First-principles data

* tetragonal ScAg2Si2 (I4/mmm): r2SCAN mean Bader atomic volume of scandium 12.5 Å^3, mean Bader atomic volume of silver 18.4 Å^3, mean Bader atomic volume of silicon 18.9 Å^3